DFT results

rhombohedral ZrHfGe2 (space group R-3m, No. 166) by DFT (r2SCAN) → n(Ge 4p) per atom summed over filled states 3.0, mean energy of the filled germanium 4p states measured from the Fermi level -2.66 eV
monoclinic SrF3 (space group P21/m, No. 11) by hybrid DFT (HSE06) → calculated smallest direct gap 3.97 eV
orthorhombic Ga7Zn5La (space group Imm2, No. 44) by DFT (r2SCAN) → cell volume per atom 17 A^3/atom
GaN, Sc substitutional on Ga complexed with the H interstitial by DFT (r2SCAN) → metastable (0/-) acceptor level above the valence band 1.10 eV
tetragonal VNbAlO6 (space group P42nm, No. 102) by r2SCAN+U → pressure derivative of the band gap -0.7 meV/GPa, calculated volume deformation potential of the band gap a_V 0.17 eV, calculated V(∂E_g^dir/∂V) 0.30 eV, log-log slope of magnetic moment versus volume 0.48, K 240 GPa
tetragonal ScLaO2S (space group P4mm, No. 99) by DFT (r2SCAN) → Sc–O nearest-neighbor distance 2.08 Å, La–O nearest-neighbor distance 2.43 Å, Sc–S nearest-neighbor distance 2.50 Å
rhombohedral Co2Fe7Hf3 (space group R-3m, No. 166) by DFT (r2SCAN) → calculated fundamental gap including spin–orbit effects 0.00 eV
orthorhombic Ag3PdSr2 (space group Pmm2, No. 25) by DFT (r2SCAN) → reflectance at a wavelength of 450 nm 47 %, reflectance at a wavelength of 550 nm 57 %, reflectance at a wavelength of 633 nm 58 %, reflectance at a wavelength of 650 nm 57 %
Cu2HgSnS4 (space group I-42m), neutral Sn vacancy, Sn-rich by DFT (r2SCAN) → ΔE_f without atomic relaxation 4.03 eV, ΔM_net 0.0 Bohr magnetons
Ca3TiTa3N8 (space group R-3m) by DFT (r2SCAN) → n(Ti 3d) per atom summed over filled states 2.2, mean energy of the filled titanium 3d states measured from the Fermi level -4.25 eV, n(Ta 5d) per atom summed over filled states 2.7, mean energy of the filled tantalum 5d states measured from the Fermi level -5.03 eV, n(N 2p) per atom summed over filled states 4.3, mean energy of the filled nitrogen 2p states measured from the Fermi level -4.15 eV
triclinic C24H26Cd2N4O10 (space group P-1, No. 2) by r2SCAN+rVV10 → mean N Bader volume 14.2 Å3, mean H Bader volume 5.4 Å3, mean Cd Bader volume 15.7 Å3, mean C Bader volume 8.6 Å3, mean O Bader volume 16.8 Å3
orthorhombic Hf2SnBaO6 (space group Pmm2, No. 25) by DFT (PBEsol) → conduction-band effective mass 0.88 m_0